DFT results

Compound	Space group	Case	Theory	Remark	Result
Ge/Si0.25Ge0.75(001) heterojunction with an interfacial Ge or Si atom replaced by As	-	1.59×10¹⁴ per cm²	hybrid DFT (HSE06)	the alloy is an ordered stand-in	interface segregation energy with respect to a bulk-like site in Si0.25Ge0.75 -0.01 eV; dopant segregation energy (interface minus Ge bulk) -0.04 eV; partitioning energy (bulk Ge minus bulk Si0.25Ge0.75) 0.04 eV
tetragonal HfRuIn5	P4/mmm	-	DFT (r2SCAN)	-	EFG tensor eigenvalue V_zz for Hf -7.75 ×10²¹ V/m²; quadrupole asymmetry parameter for hafnium 0.00; magnitude of the Hf quadrupole coupling constant 632 MHz; highest Hf NQR frequency 135 MHz; EFG tensor eigenvalue V_zz for Ru 2.13 ×10²¹ V/m²; quadrupole asymmetry parameter for ruthenium 0.00
tetragonal Nb5AlSb2	I4/mcm	(100)-oriented surface	r2SCAN+rVV10	-	E_vac − E_F 4.24 eV
LaNpSn6	P4/mmm	-	DFT (r2SCAN)	-	DOS at E_F 0.61 per eV per atom